Simulation summary

hexagonal Ga2TeSe (P63mc), 2D sheet, 3-layer-thick film
functional: PET-MAD-S 1.6+D3(BJ) (machine-learned potential)
cleavage energy: 0.3 J/m2

trigonal AlGeTe3 (P-31m), 2D sheet, 1-layer-thick film
functional: HSE06+D3
cleavage energy: 0.2 J/m2